Compound, Symmetry, Case, Theory, Remark, Result
BaP4Te2, "Pnma, orthorhombic", "S-on-P substitution, 4c site (0.1, 0.25, 0.67), most favorable growth conditions for this defect", r²SCAN+rVV10 with HSE06 band edges, further charges may be stable, "defect formation energy ΔHD,q (q = +1, EF = EV) 0.46 eV; defect formation energy ΔHD,q (q = 0, EF = EV) 1.50 eV; defect formation energy ΔHD,q (q = -1, EF = EV) 2.35 eV"
Ca2Ge2Bi, "P4/mbm, tetragonal", -, r²SCAN+rVV10, -, ρλ along the worst axis 38.6 ×10⁻¹⁶ Ω m²
BiBa6Te2At3, "C2/m, monoclinic", -, r²SCAN+rVV10, -, plasma frequency 2.87 eV; rms Fermi velocity ⟨v_F²⟩^(1/2) 5.92 ×10⁵ m/s; ρ0λ product 36.4 ×10⁻¹⁶ Ω m²; plasma frequency along the direction where it is lowest 2.68 eV; plasma frequency along the direction where it is highest 2.98 eV; resistivity–mean free path product along the best axis 33.9 ×10⁻¹⁶ Ω m²
Nb2SnF11, "Ibam, orthorhombic", -, DFT (r2SCAN), -, Nb-projected spin moment magnitude from a calculation with spin-orbit coupling 0.24 Bohr magnetons; total spin mag. moment incl. SO coupling 1.00 μB per formula unit
BiLiSrTe3, "P2_1/m, monoclinic", -, Hartree-Fock, -, calculated Eg 6.52 eV
V2NaKO6, "C2/c, monoclinic", -, DFT (r2SCAN), -, B/G ratio 1.83; longitudinal speed of sound 4.82 km/s; shear-wave speed cs 2.71 km/s; average elastic wave velocity vm 3.01 km/s; Debye temperature TD 365 K; minimal lattice thermal conductivity (k_min) 0.94 W m-1 K-1
Pt3Ge, "I4/mcm, tetragonal", -, r²SCAN+SOC, "The undoped crystal's own electrons and holes change the coefficient by 10 μV/K or more up to 10²¹ per cm³ at 300 K, up to 10²¹ at 600 K and up to 10²¹ at 900 K, and the second set's often at heavier doping and lower temperature too. Those values hang on the overlap, and on giving electrons and holes the same relaxation time. HSE06 gives these bands no gap", 300 K thermoelectric power (TEP) without doping 39 μV/K; 600 K thermoelectric power (TEP) without doping 31 μV/K; 900 K thermoelectric power (TEP) without doping 18 μV/K
AuCoGe2, "R-3m, rhombohedral", -, DFT (r2SCAN), -, Co-projected spin moment magnitude from a calculation with spin-orbit coupling 1.02 Bohr magnetons
RhTeBr, "P3m1, trigonal", "2D form, 1-layer-thick film", PET-OMat-S+D3(BJ) (machine-learned potential), -, cleavage energy 0.40 J/m^2
CrPdSe3, "P2_1/m, monoclinic", -, r²SCAN+rVV10, -, "largest atom-resolved magnetic moment 2.79 Bohr magnetons; μ0M 0.00 T; abs(P(EF)) 0.00 %; lowest energy among non-FM spin configurations, referenced to FM -22 meV per magnetic atom"
monoclinic ZrO2, -, F interstitial complexed with a La-on-Zr substitution, DFT (r2SCAN), F_i can rearrange into a lower defect, E_bind for La_Zr^- + F_i^- → (La_Zr-F_i)^2- (> 0 is attractive) 0.51 eV
C18H18OSi, "P2_1, monoclinic", -, hybrid DFT (HSE06), -, calculated Eg 3.97 eV
Cu4YMg3, "P4/mmm, tetragonal", -, DFT (PBEsol), -, C33 104.2 GPa; C44 37.47 GPa; Poisson's ratio (Hill) 0.317; longitudinal wave velocity of the polycrystalline aggregate 4.744 km/s; aggregate shear-wave velocity VS 2.454 km/s; ΘD (elastic) 320.8 K
GaAg2Ca, "Pnma, orthorhombic", (101) face, DFT (r2SCAN), -, γ_surf 0.84 J/m^2
YInTe2, R-3m, -, DFT (PBEsol), -, incompressibility 33 GPa
GaCoDy3S7, "P6_3, hexagonal", -, DFT (r2SCAN), -, maximum atomic-sphere spin moment excluding 4f moments 2.42 Bohr magnetons; energy of the lowest competing magnetic order relative to the lowest altermagnetic order -19 meV per magnetic atom
Ti2Y2O5Se2, "I4/mmm, tetragonal", -, HSE06+SOC, -, undoped electrical conductivity over relaxation time along the a axis at 600 K 0.00020 ×10¹⁸ per Ω m s; undoped electrical conductivity over relaxation time along the a axis at 900 K 0.012 ×10¹⁸ per Ω m s; intrinsic c-axis conductivity per unit relaxation time (σc/τ) at T = 900 K 0.00027 ×10¹⁸ per Ω m s
MnSn2B2O6, "C2/m, monoclinic", 600 K, r²SCAN+U+rVV10, -, b-axis lattice thermal conductivity 2.2 W m-1 K-1
NiMn5, "P-62m, hexagonal", "Al-on-Ni substitution, x_Al = 25%", DFT (LDA), -, average DOS within approximately ±0.4 eV of the Fermi level 1.242 states/eV per atom
PbCuSeF, "P4/nmm, tetragonal", -, DFT (PBEsol), -, lowest zone-center optical phonon frequency (negative if imaginary) 36.88 1/cm
Nb3KRb2O9, "P3m1, trigonal", -, HSE06+BSE, -, lowest direct exciton binding energy 0.710 eV; 589 nm reflectivity 14.82 %; 589 nm refractive index 2.252
Mg2BO3F, "Pnma, orthorhombic", "N-on-O substitution, Wyckoff position 4c at (0.24, 0.25, 0.0)", r²SCAN with HSE06 band edges, -, transition level ε(0/−) measured from the VBM 2.98 eV; transition level ε(0/−) measured down from the CBM 3.56 eV
InPd2La2, "P4/mbm, tetragonal", "(100) face, 3.9 Å thick", MVS, doubtful, average DOS within approximately ±0.2 eV of the Fermi level 0.834 states/eV per atom
Ag2CdSnTe4, I-42m, -, r²SCAN+rVV10, -, average phonon frequency 100 1/cm; Debye temperature from the mean lattice vibrational frequency 193 K; largest phonon band gap 24 1/cm; zero-point energy (ZPE) 18.7 meV per atom; gravimetric heat capacity at constant volume (298 K) 0.203 J g⁻¹ K⁻¹